Computed values

tetragonal CrW2NbN2 in P4mm by DFT (PBEsol) -> density of states within about 0.2 eV of the Fermi energy 0.341 states/eV per atom
rhombohedral PbBa2B6O12 in R-3 by r2SCAN shifted to the HSE06 gap+SOC -> direct absorption onset at α = 1 μm⁻¹ 5.15 eV, calculated absorption threshold measured from the band-gap energy 0.19 eV, direct absorption onset at α = 10 μm⁻¹ 5.15 eV, direct optical absorption coefficient α at λ = 589 nm 0.00 per μm, theoretical maximum power conversion efficiency of a 0.5 μm thick solar cell from direct absorption 0.0 %
hexagonal NiCo5 in P-62m by r2SCAN meta-GGA -> crystal density 9.25 g cm⁻³, cohesive energy per atom 4.68 eV per atom, D(EF) 0.83 per eV per atom
monoclinic ScOF in P21/c, +2% biaxial strain in the (001) plane, other dimensions held by DFT (PBEsol) -> strain energy 9.610 meV per atom, mean in-plane stress (negative in compression) 6.659 GPa
Mg3Nb6O11 in P-3m1 by HSE06+SOC -> undoped electrical conductivity over relaxation time along the a axis at 600 K 9.5e-05 ×10¹⁸ per Ω m s, undoped electrical conductivity over relaxation time along the a axis at 900 K 0.0082 ×10¹⁸ per Ω m s, intrinsic σ/τ along c at 600 K 7.5e-05 ×10¹⁸ per Ω m s, intrinsic σ/τ along c at 900 K 0.0059 ×10¹⁸ per Ω m s
SrSi on 6H-SiC(0001) by r2SCAN with HSE06 band edges (remark: this method failed its lab check) -> n-type barrier height 0.58 eV, p-type barrier height 2.33 eV
orthorhombic PdNiTi2 in Pmm2 by r2SCAN meta-GGA -> density of states at the Fermi level 0.93 per eV per atom
rhombohedral PtCaBr6 in R-3 by r2SCAN meta-GGA -> ΔHf -1.15 eV per atom
hexagonal Mo2WSe6 in P-6m2, -3% (0001) biaxial strain by r2SCAN meta-GGA -> directional harmonic mean hole mass ⟨1/mh*⟩⁻¹ 0.732 mₑ
tetragonal MoO2 by r2SCAN+U -> Mo 4d partial density of states at the Fermi level per eV per Mo atom 0.18, O 2p partial density of states at the Fermi level per eV per O atom 0.054
monoclinic In2Sr6P in P21/c by r2SCAN meta-GGA -> free-carrier plasma frequency 1.12 eV, rms Fermi velocity ⟨v_F²⟩^(1/2) 2.60 ×10⁵ m/s, resistivity–mean free path product (ρλ) 109 ×10⁻¹⁶ Ω m², min. plasma freq. 0.89 eV, maximum plasma frequency 1.35 eV, ρλ along the most favorable axis 76.4 ×10⁻¹⁶ Ω m²
orthorhombic In5As3Se3 in Pmm2 by r2SCAN+rVV10 -> shear modulus 17.2 GPa, E-modulus 45.1 GPa, Poisson's ratio ν 0.31, crystal density 5.39 g cm⁻³, incompressibility K 38.8 GPa, elastic anisotropy index Aᵁ 2.0
tetragonal Cu3Ag4F10 in I4/mmm by PBEsol+U (remark: has imaginary modes; without LO-TO splitting) -> highest phonon wavenumber at q = 0 (without LO–TO splitting) 528 cm⁻¹
monoclinic NH4VO2(SO4)·3H2O in P21, mobile holes (h⁺) by HSE06+SOC (remark: The holes are so heavy that they may hop rather than move in bands, which the calculation assumes) -> thermoelectric power (TEP) at 300 K with doping of 1e+18 per cubic centimetre 786 μV/K, thermoelectric power (TEP) at 300 K with doping of 1e+19 per cubic centimetre 588 μV/K, thermoelectric power (TEP) at 300 K with doping of 1e+20 per cubic centimetre 389 μV/K, thermoelectric power (TEP) at 300 K with doping of 1e+21 per cubic centimetre 186 μV/K
orthorhombic Al2Mo2TaW3 in Pmm2 by EAM (force field) -> V/N 16.9 Å^3/atom
hexagonal SnCuY3S7 in P63 by r2SCAN meta-GGA -> electron density-of-states effective mass 1.5 mₑ, effective DOS Nc (T = 300 K) 4.5e+19 cm^-3, energy difference between the first and second conduction bands 0.30 eV, valence-band hole effective mass 1.4 mₑ, mdh* 2.0 mₑ, effective DOS Nv (T = 300 K) 7.2e+19 cm^-3
amorphous Si70Zr18B12 oxynitride with 68% N by r2SCAN meta-GGA (remark: a learned potential made the glass) -> static relative permittivity εr 9.651
orthorhombic SnAu2BaS4 in C2221, calculated at 600 K by r2SCAN+rVV10 -> κph 0.64 W/(m·K), monoisotopic lattice thermal conductivity 0.65 W/(m·K), lattice contribution to the thermal conductivity with 100 nm grains 0.54 W/(m·K), thermal diffusivity α (lattice only) 0.40 mm²/s, volumetric specific heat at constant volume 1.61 MJ/(m³ K), heat-capacity-weighted anharmonic linewidth (% of frequency) 5.7
MgPt6B3 in Cm by r2SCAN meta-GGA -> V/N 13.7 Å^3/atom
monoclinic Cu2InSb in P21/m by DFT-LDA -> calculated electronic band gap 0.00 eV
C11b MoGe2, ε_biax = +2.4% in the (100) plane, all other strains zero by WC -> density of states within about 0.2 eV of the Fermi energy 0.300 states/eV per atom, average electron speed at the Fermi level 3.903 10⁵ m/s, strain energy 21.37 meV per atom, mean in-plane stress (negative in compression) 8.862 GPa
orthorhombic Li2RbSb in Pmmn by r2SCAN+rVV10 -> ΔHf -0.69 eV per atom
cubic Mo5Nb3 in Im-3m by r2SCAN meta-GGA -> shortest Mo–Mo distance 2.77 Å, minimum niobium–molybdenum bond distance d_min 2.77 Å
Bi4ThO12 in P-31m by HSE06 hybrid DFT -> calculated band gap with SOC 2.61 eV